Calculated properties

Compound; Space group; System; Method; Result
Rb3ScTe3; C2/m; temperature: 300; Boltzmann equation in PET-MAD, on a structure that the potential relaxed and DFT didn't; "mean lattice thermal conductivity κL at 300 K (BTE, machine learning potential) 0.32 W/mK; κL along the highest-κL direction (BTE, MLIP, 300 K) 0.43 W/mK; κL along the lowest-κ direction at 300 K (MLIP, BTE) 0.23 W/mK; lattice thermal conductivity anisotropy ratio κ_max/κ_min at 300 K (BTE, machine-learned potential) 1.84; average lattice thermal conductivity without isotope scattering at 300 K from the Boltzmann transport equation with a machine-learned interatomic potential 0.33 W/mK; avg. phonon linewidth/frequency (300 K, BTE, ML potential) 5.92 %"
bismuth diselenide; No. 12; temperature: 300; Boltzmann equation in PET-OMAD, on a structure that the potential relaxed and DFT didn't; "mean lattice thermal conductivity κL at 300 K (BTE, machine learning potential) 0.80 W/mK; κL along the highest-κL direction (BTE, MLIP, 300 K) 1.29 W/mK; average lattice thermal conductivity without isotope scattering at 300 K from the Boltzmann transport equation with a machine-learned interatomic potential 0.80 W/mK; avg. phonon linewidth/frequency (300 K, BTE, ML potential) 4.27 %; relative coherence contribution to the lattice thermal conductivity at 300 K (BTE, machine-learned potential) 15.57 %; proportion of heat-carrying phonon scattering due to 4-phonon interactions at 300 K (Peierls-Boltzmann equation, machine-learning force field) 15.1 %"
CaO6Pt3; No. 65; temperature: 300; Boltzmann equation in PET-MAD, on a structure that the potential relaxed and DFT didn't; "mean lattice thermal conductivity κL at 300 K (BTE, machine learning potential) 44.50 W/mK; κL along the highest-κL direction (BTE, MLIP, 300 K) 53.87 W/mK; κL along the lowest-κ direction at 300 K (MLIP, BTE) 34.02 W/mK; lattice thermal conductivity anisotropy ratio κ_max/κ_min at 300 K (BTE, machine-learned potential) 1.58; average lattice thermal conductivity without isotope scattering at 300 K from the Boltzmann transport equation with a machine-learned interatomic potential 45.13 W/mK; avg. phonon linewidth/frequency (300 K, BTE, ML potential) 0.61 %"
Al4FeOs; No. 10; temperature: 300; Boltzmann equation in PET-MAD, on a structure that the potential relaxed and DFT didn't; "mean lattice thermal conductivity κL at 300 K (BTE, machine learning potential) 8.85 W/mK; κL along the highest-κL direction (BTE, MLIP, 300 K) 10.60 W/mK; κL along the lowest-κ direction at 300 K (MLIP, BTE) 7.40 W/mK; lattice thermal conductivity anisotropy ratio κ_max/κ_min at 300 K (BTE, machine-learned potential) 1.43; average lattice thermal conductivity without isotope scattering at 300 K from the Boltzmann transport equation with a machine-learned interatomic potential 8.89 W/mK; avg. phonon linewidth/frequency (300 K, BTE, ML potential) 0.80 %"